formula	space group	method	result
NbAl	P63/mmc	DFT (PBEsol)	unit-cell volume (Z = 2) 67.72 Å³
MnGeAs2	I-42d	DFT (PBE)	unit-cell volume (Z = 4) 377.9 Å³; volume per atom 23.62 Å³
CoGe	P-3m1	DFT (PBEsol)	unit-cell volume 82.59 Å³; number of formula units Z 3
Cs2TaOI5	I4mm	hybrid DFT (HSE06)	unit-cell volume (18 atoms) 803.5 Å³
Ba4O3	P-43m	PET-OMat-S+D3(BJ) (machine-learned potential)	unit-cell volume 223.2 Å³; number of formula units Z 1
monoclinic C8H4Br2O2	C2/c	rVV10	unit-cell volume (Z = 4) 816.7 Å³
orthorhombic Pd3Te2	Cmcm	DFT (r2SCAN)	unit-cell volume 397.0 Å³; number of formula units Z 4; volume per atom 19.85 Å³
rhombohedral PON	R32	DFT (PBE)	unit-cell volume (hexagonal axes) 391.5 Å³; number of atoms in the cell 27
hexagonal Zr2InB2	P-6m2	DFT (r2SCAN)	unit-cell volume 76.65 Å³; number of atoms in the cell 5
δ-Sb2Te	-	rev-vdW-DF2	unit-cell volume 287.8 Å³; number of formula units Z 3
Mo3Co2NiSi3	P3m1	DFT (PBEsol)	unit-cell volume (Z = 1) 125.9 Å³
orthorhombic BaMnSnSb	Cmcm	HISS	unit-cell volume (Z = 4) 496.3 Å³; volume per atom 31.02 Å³
tetragonal NbW2Mo	P4mm	PET-OMat-S (machine-learned potential)	unit-cell volume 66.13 Å³; number of atoms in the cell 4
In3Ga4BN8	P3m1	DFT (r2SCAN)	unit-cell volume (Z = 1) 197.1 Å³; volume per atom 12.32 Å³
C15 HfCo2	Fd-3m	DFT (PBE)	unit-cell volume 327.4 Å³; number of formula units Z 8; volume per atom 13.64 Å³
rhombohedral Ga3Al2As4Sb	R3m	GFN1-xTB (tight binding)	unit-cell volume (hexagonal axes) 718.6 Å³; number of formula units Z 3; volume per atom 23.95 Å³
tetragonal MgZr2N3	I41/amd	DFT (r2SCAN)	unit-cell volume 554.9 Å³; number of atoms in the cell 48
monoclinic CsRbCdZn2O4	Cm	MACE-MPA-0+D3(BJ) (machine-learned potential)	unit-cell volume 305.2 Å³; number of atoms in the cell 18
rhombohedral CeAu3Al7	R-3c	DFT (r2SCAN)	unit-cell volume (hexagonal axes, Z = 6) 1207 Å³
CaGa3	P63/mmc	DFT (r2SCAN)	unit-cell volume 164.9 Å³; number of formula units Z 2
monoclinic CsRbK2I4	P2/m	SevenNet-0 (machine-learned potential)	unit-cell volume 407.1 Å³; number of formula units Z 1
monoclinic Os2Ir	C2/m	DFT (PBEsol)	unit-cell volume (Z = 4) 167.4 Å³
rhombohedral SrTaN2	R-3m	SG4	unit-cell volume (hexagonal axes, 12 atoms) 155.2 Å³
orthorhombic Li3NbO4	Pmn21	DFT (r2SCAN)	unit-cell volume 178.4 Å³; number of formula units Z 2; volume per atom 11.15 Å³